Computed values

| Crystal | Symmetry | Functional | Magnetic moment [μB per formula unit] |
|---|---|---|---|
| PdCl3 | C2/m | r2SCAN+rVV10 | 0.00 |